Simulation summary

Bi3Se4Br in P21/m / r2SCAN+rVV10 / theoretical density 7.19 g/cm³ / formation energy with respect to competing phases 17 meV per atom / cohesive energy 2.99 eV/atom
AlMoC2 in No. 187 / PBEsol / bulk modulus K 232 GPa